hexagonal yttrium manganite (P63cm) | r2SCAN+U | rms displacement along one axis at 0 K (Y): 0.034 Å | rms displacement along one axis at 0 K (Mn): 0.040 Å | rms displacement along one axis at 0 K (O): 0.053 Å
FeNi5Al6 (Cmmm) | r2SCAN+SOC | spin magnetisation: 0.14 T
SrZrNbIr2 (I-4m2) | DFT (r2SCAN) | plasma frequency: 3.04 eV | rms Fermi velocity: 3.79 ×10⁵ m/s | resistivity times mean free path: 21.1 ×10⁻¹⁶ Ω m² | lowest plasma frequency: 3.00 eV | highest plasma frequency: 3.12 eV | resistivity times mean free path along best axis: 18.0 ×10⁻¹⁶ Ω m²
NpMoO6H2 (P-1) | DFT (r2SCAN) | energy above hull: 111 meV/atom | cohesive energy: 5.31 eV/atom | density: 6.39 g/cm³ | formation energy with spin-orbit coupling: -2.141 eV/atom
Mn11Cu7O24 (P1), element: Cu | r2SCAN+U, with a core hole | range of the Cu 2p3/2 binding energies over the sites in r2SCAN+U: 0.48 eV
YRh5P2 (Immm) | DFT (r2SCAN) | reflectance (450 nm): 56 % | reflectance (550 nm): 53 % | reflectance (633 nm): 58 % | reflectance (650 nm): 59 %
SrYNi2Ge4 (Amm2) | DFT (r2SCAN) | formation energy: -0.64 eV/atom
cubic tricobalt tetraselenide | r2SCAN and HSE06 | highest polar longitudinal frequency: 294 cm-1
Al4Ga3MgCa2 (P-4m2) | DFT (r2SCAN) | theoretical band gap: 0.00 eV
Li2CsCl3 (Pbcn) | r2SCAN+rVV10 | highest phonon frequency: 454 cm-1 | highest longitudinal phonon frequency at gamma: 454 cm-1 | mean phonon frequency: 192 cm-1 | Debye temperature of the mean phonon frequency: 368 K | widest phonon gap: 110 cm-1 | zero point energy: 35.6 meV/atom
AuPdBa (P-6m2) | DFT (r2SCAN) | elastic constant (C11): 101 GPa | elastic constant (C12): 72.3 GPa | elastic constant (C13): 33.0 GPa | elastic constant (C33): 63.3 GPa | elastic constant (C44): 19.8 GPa
Cu6Sc2La (P6/mmm) | DFT (r2SCAN) | states at the Fermi level: 0.70 per eV per atom
Ga2Se5(110) surface (I4/m) | DFT (r2SCAN) (remark: may be polar) | surface energy: 0.48 J/m2
SnNa2S3(100) surface (Cmc21) | DFT (r2SCAN) | surface ionization energy: 5.34 eV
Al4RuTi (Amm2) | DFT (r2SCAN) | volume: 14.9 Å³/atom
SnPb2S2Cl2 (C2/m) | r2SCAN+rVV10 shifted to the HSE06 gap | theoretical onset above band gap: 0.11 eV | onset of direct absorption at 10 per μm: 2.99 eV | direct absorption at 589 nm: 2.5 per μm | efficiency of an ideal solar cell 0.5 μm thick by direct absorption: 23.1 %
Sr2Co0.25Ca0.75WO6 (P-1), chemically disordered alloy | r2SCAN+U | volume: 13.5 Å³/atom
PbSe (lead selenide) (Cmcm), electrons in the conduction band | r2SCAN+SOC (remark: The undoped crystal's own electrons and holes change the coefficient by 10 μV/K or more up to 10¹⁹ per cm³ at 900 K, and the second set's often at heavier doping and lower temperature too. Those values hang on the gap, and on giving electrons and holes the same relaxation time. r2SCAN usually makes a gap too narrow. HSE06 gives these bands a gap of 0.88 eV) | highest power factor over relaxation time (with a coefficient of at least 100 microvolt per K, 300 K): 18 ×10¹⁰ W/(m K² s)
AgSbSe (C2/m), in the AgSbTe lattice | PET-OMat-S (machine-learned potential) (remark: doubtful: a control may not isolate what it is meant to, or may not be quite as described; without LO-TO splitting) | highest zone-center phonon frequency: 172 cm-1
FeLaGe2O7 (P21/c) | hybrid DFT (HSE06) | sizes of the largest moments within atomic spheres (Fe): 3.94 μB | sizes of the largest moments within atomic spheres (O): 0.13 μB
S2I2O11 (Pna21) | r2SCAN+rVV10 | formation energy: -0.80 eV/atom
Rh5NiHf2 (Pbam) | DFT (r2SCAN) | unscreened plasma energy of free electrons: 4.73 eV | least unscreened plasma energy over polarisations: 4.42 eV | lowest plasmon: 10.33 eV | plasmonic quality −ε1/ε2 at 633 nm: 0.16 | sunlight absorbed by an opaque piece: 39 % | daylight through a 10 nm film: 30 %
ordered Cd0.25Zn0.75WO4 (P2), +1% (100) biaxial strain | DFT (r2SCAN) | strain normal to the (100) plane: -0.828 %
Y2O3-SiO2-TiO2-HfO2 glass (37 mol% SiO2, 16.4 mol% TiO2 and 9.6 mol% HfO2, balance Y2O3) | r2SCAN+rVV10 (remark: a learned potential made the glass) | Cahill-Pohl minimum thermal conductivity at 300 K: 1.0 W/(m K) | Cahill-Pohl minimum thermal conductivity at high temperature: 1.2 W/(m K) | longitudinal speed of sound: 5.70 km/s | transverse speed of sound: 3.01 km/s
K2CaH4F8 (P4/nnc) | hybrid DFT (HSE06) | theoretical least direct gap: 9.74 eV
ordered Mg0.4Hg0.2Zn0.4Se (R3m) | PET-OMat-S (machine-learned potential) | shear modulus (Hill average): 17.91 GPa | Young's modulus (Hill average): 47.74 GPa | elastic constant C11: 72.42 GPa | elastic constant C12: 36.69 GPa | elastic constant C13: 31.17 GPa | elastic constant C33: 85.09 GPa
C3H3AgN2O3S (P21/c) | r2SCAN+SOC | valence spin splitting: 0.00 meV | valence spin splitting coefficient α: 0.00 eV Å | conduction spin splitting: 0.00 meV | conduction spin splitting coefficient α: 0.00 eV Å
ordered MgGeP1.5Sb0.5 (C2) | DFT-PBEsol | hole mass (harmonic mean over directions): 0.213 m_e | shear modulus (Hill average): 25.75 GPa | Young's modulus (Hill average): 67.52 GPa | Poisson's ratio (Hill average): 0.311 | longitudinal speed of sound in a polycrystal: 5.142 km/s
AgCa2Si3 (Fmmm) | r2SCAN+SOC (remark: The undoped crystal's own electrons and holes change the coefficient by 10 μV/K or more up to 10²¹ per cm³ at 300 K, up to 10²¹ at 600 K and up to 10²¹ at 900 K, and the second set's often at heavier doping and lower temperature too. Those values, of which some even have their sign reversed, hang on the overlap, and on giving electrons and holes the same relaxation time. r2SCAN can close a real gap. HSE06 gives these bands no gap) | undoped conductivity over relaxation time (300 K): 76 ×10¹⁸ per Ω m s | undoped conductivity over relaxation time (600 K): 76 ×10¹⁸ per Ω m s | undoped conductivity over relaxation time (900 K): 78 ×10¹⁸ per Ω m s
GdBrF2 (R-3m) | DFT (r2SCAN) (remark: the magnetic order is undecided) | net magnetic moment: 1.75 μB/atom
Nb2Cu3O8 (P-1) | r2SCAN+U | shear modulus: 55 GPa | Young's modulus: 143 GPa
Pt3LuB (P4mm) | DFT-PBEsol | formation energy: -0.90 eV/atom